{"compound": "ErMoO4Cl", "space_group": "C2/m", "method": "DFT (r2SCAN)", "isochoric heat capacity (50 K) [J/(mol K)]": 33.6, "isochoric heat capacity (100 K) [J/(mol K)]": 76.3, "isochoric heat capacity (200 K) [J/(mol K)]": 118.3, "isochoric heat capacity (298 K) [J/(mol K)]": 137.2, "isochoric heat capacity (600 K) [J/(mol K)]": 161.0, "isochoric heat capacity (1000 K) [J/(mol K)]": 169.4}
{"compound": "Zr₅Ge₃ (zirconium germanide)", "space_group": "P6₃/mcm, hexagonal", "method": "DFT (r2SCAN)", "isochoric heat capacity (50 K) [J/(mol K)]": 46.4, "isochoric heat capacity (100 K) [J/(mol K)]": 123.2, "isochoric heat capacity (200 K) [J/(mol K)]": 174.4, "isochoric heat capacity (298 K) [J/(mol K)]": 188.0, "isochoric heat capacity (600 K) [J/(mol K)]": 196.8, "isochoric heat capacity (1000 K) [J/(mol K)]": 198.4}